| Compound | Symmetry | Case | Theory | Remark | Result |
|---|---|---|---|---|---|
| SnGeS3 | - | 2D form, +1% biaxial strain in its plane | LDA | - | ionization energy 5.79 eV |
| NiMn2Te4 | Fd-3m | - | r2SCAN | - | magnetisation 0.42 T; spin polarisation at Fermi level 77 % |
| Zr2Pd2AlBi | I-42d | - | r2SCAN + SOC | The undoped crystal's own electrons and holes change the coefficient by 10 μV/K or more up to 10¹⁹ per cm³ at 600 K and up to 10²⁰ at 900 K, and the second set's often at heavier doping and lower temperature too. Those values, of which some even have their sign reversed, hang on the gap, and on giving electrons and holes the same relaxation time. HSE06 gives these bands a gap of 0.68 eV | undoped carriers of each sign (300 K) 7.7e+14 per cm³; undoped carriers of each sign (600 K) 7.7e+17 per cm³; undoped carriers of each sign (900 K) 1.1e+19 per cm³ |
| C16H11Cl4CsO6 | P-1 | - | r2SCAN+rVV10 | - | field gradient Vzz (Cs) 9.64 ×10²¹ V/m²; field gradient's asymmetry (Cs) 0.29; quadrupole coupling size (Cs) 0.800 MHz; highest NQR line (Cs) 0.170 MHz |
| BaYb2CoO5 | Pnma | - | r2SCAN+U | - | mean Bader basin volume (Ba) 22.3 Å³; mean Bader basin volume (Yb) 11.9 Å³; mean Bader basin volume (Co) 9.6 Å³; mean Bader basin volume (O) 12.9 Å³ |
| Tl2Cu2GeTe4 | Fmm2, #42 | - | r2SCAN+rVV10 | - | field gradient Vzz (Ge) 0.74 ×10²¹ V/m²; field gradient's asymmetry (Ge) 0.79; quadrupole coupling size (Ge) 3.51 MHz; highest NQR line (Ge) 0.554 MHz |
| Ni2In3 | P-3m1, #164 | - | HSE06 | - | calculated band gap 0.00 eV |
| loellingite FeAs2(001) on top of trigonal Mg3Nb6O11(0001) | - | - | r2SCAN+rVV10 with HSE06 band edges | - | valence offset (film less substrate) -0.36 eV; conduction offset (film less substrate) -0.22 eV |
| ZrFeRhAl | F-43m, #216 | - | HSE06 | - | electronic permittivity 32.6; refractive index 5.71; birefringence 0.000; reflectance below the gap 0.493; electronic polarisability 12.9 Å³ per formula unit |
| CdBiSeS | R3m | - | TPSS | doubtful | mean Fermi velocity 5.903 10⁵ m/s |
| NbMo3Se7Te | P3m1, #156 | +2% biaxial strain in the (0001) plane, other dimensions held | PBEsol+DMFT | - | largest lasting moment of a d shell in the paramagnet 0.259 μB; largest instantaneous moment of a d shell 1.780 μB; mass enhancement of the quasiparticles 1.162 |
| Ni2Zn11 | I-43m | - | r2SCAN | - | highest phonon energy 31 meV |
| PaMo5O16 | P2, #3 | - | r2SCAN+U | - | mean electron mass 2.70 m_e |
| Pa4AmO10 | R-3m, #166 | - | r2SCAN | - | states at the Fermi level per eV per atom of its element (Pa 6d) 0.088; states at the Fermi level per eV per atom of its element (Pa 5f) 1.25; states at the Fermi level per eV per atom of its element (Am 6d) 0.038; states at the Fermi level per eV per atom of its element (Am 5f) 1.64; states at the Fermi level per eV per atom of its element (O 2p) 0.031 |
| La2Pd2Au | Cmmm, #65 | - | r2SCAN | - | elastic constant (C44) 10.1 GPa; elastic constant (C55) 31.9 GPa; elastic constant (C66) 7.3 GPa |
| Hf3NbMn8 | P3m1, #156 | - | r2SCAN | - | electrons per atom (filled shells, Hf 5d) 3.2; band centre from the Fermi level (filled shells, Hf 5d) -1.98 eV; electrons per atom (filled shells, Nb 4d) 4.4; band centre from the Fermi level (filled shells, Nb 4d) -1.90 eV; electrons per atom (filled shells, Mn 3d) 5.7; band centre from the Fermi level (filled shells, Mn 3d) -2.82 eV |